DFT results

r2SCAN meta-GGA predicts that SrHgCdF6 (#174) has a unit-cell volume of 116.6 Å³, a number of formula units Z of 1 and a volume per atom of 12.96 Å³. BEEF-vdW gives NbReSe2Te2 (#156) a conventional cell volume of 150.3 Å³ and a number of formula units Z of 1. DFT-LDA gives ScAgTe2 (#113) a unit cell volume (8 atoms) of 199.1 Å³. r2SCAN meta-GGA predicts that CsMn2P2 (#139) has a conventional cell volume (10 atoms) of 243.5 Å³. GGA-PBEsol predicts that Sn3SrNb2O9 (#164) has a unit cell volume (Z = 1) of 233.1 Å³ and a volume per atom of 15.54 Å³. SevenNet-l3i5 (machine-learned potential) predicts that ordered AlP0.5As0.5 (#156) has a volume of the conventional unit cell of 88.18 Å³ and a number of atoms in the cell of 4. r2SCAN meta-GGA predicts that La3Pt3Sb4 (#220) has a volume of the unit cell of 1016 Å³, a number of atoms in the cell of 40 and a volume per atom of 25.40 Å³. GGA-PBEsol gives CaInSn (#194) a unit cell volume (12 atoms) of 332.0 Å³ and a volume per atom of 27.67 Å³. MACE-MPA-0 (machine-learned potential) gives ordered Ba0.5Sr0.5 (#221) a volume of the conventional unit cell (2 atoms) of 116.7 Å³ and a volume per atom of 58.36 Å³. PET-MAD-S 1.6 (machine-learned potential) predicts that Hg2SiTe4 (#5) has a unit cell volume (14 atoms) of 459.8 Å³ and a volume per atom of 32.85 Å³. r2SCAN+rVV10 gives Tl4Ge8S3 (#164) a unit-cell volume of 388.2 Å³ and a number of formula units Z of 1. r2SCAN meta-GGA predicts that TaNb2Mo2W (#12) has a unit-cell volume of 401.2 Å³, a number of formula units Z of 4 and a volume per atom of 16.72 Å³. HSE12 gives Y3PdCu2 (#123) a unit cell volume (Z = 1) of 128.8 Å³. OFR2 predicts that HfNbSn (I4mm) has a unit cell volume of 119.4 Å³ and a number of formula units Z of 2. GGA-PBE gives TmIr3B3 (#176) a unit cell volume of 181.2 Å³, a number of formula units Z of 2 and a volume per atom of 12.94 Å³. r2SCAN+rVV10 gives SrCd2As2 (#164) a unit cell volume (5 atoms) of 127.2 Å³.